Computed values

La2GeBr2 [R-3m]
functional: r2SCAN+D4
theoretical density: 4.98 g/cm³
energy above the lowest-energy combination of other phases: -10 meV/atom

HfSb [Cmcm]
functional: r2SCAN
theoretical density: 10.87 g/cm³
energy above the lowest-energy combination of other phases: -95 meV/atom
cohesive energy per atom: 5.08 eV atom⁻¹
total density of states (TDOS) at E_F: 0.57 per eV per atom

CeCo3P2 [Pmm2]
functional: r2SCAN
theoretical density: 7.59 g/cm³
cohesive energy per atom: 4.95 eV atom⁻¹
total density of states (TDOS) at E_F: 0.49 per eV per atom

YOI [P4/nmm]
functional: vdW-DF-cx
theoretical density: 5.54 g/cm³
energy above the lowest-energy combination of other phases: -123 meV/atom